Simulation summary

With PET-OMat-S (machine-learned potential), we obtain for CoHfSi2 (Cmcm) a unit cell volume of 231.6 Å³ and a number of atoms in the cell of 16.
With r2SCAN, we obtain for Mo7ZrN8 (P3m1) a unit cell volume (Z = 1) of 165.0 Å³.